Simulation summary

Calculations on the La$_2$PS(100) surface in P4/mmm (top layer half a plane of LaP, then LaS) with r²SCAN+rVV10 yield a vacuum work function of 2.7 eV. Calculations on the (10-10) surface of Ti2GaC MAX phase in P63/mmc with r²SCAN yield a vacuum work function of 4.0 eV.